Calculated properties

Compound  Symmetry  System  Theory  Remark  Result  experimental value
RuOCl2  Immm  at 600 K  r²SCAN+rVV10  These force constants put the top of the spectrum at 860 cm⁻¹, where frozen waves give 912, so the fit is doubtful  frequency below which heat is carried (50%) 97 cm-1; frequency below which heat is carried (90%) 348 cm-1  -
BaPb  No. 63  -  DFT (r2SCAN)  -  formation energy -0.79 eV per atom  formation enthalpy = -150 kJ/mol
Fe2AlSi  Fm-3m  -  DFT (r2SCAN)  -  shear modulus 144 GPa; Young's modulus 360 GPa  -
CuGeO3  No. 148  at 600 kelvin  DFT (r2SCAN)  -  frequency below which heat is carried in 100 nm grains (50%) 51 cm-1; frequency below which heat is carried in 100 nm grains (90%) 241 cm-1  -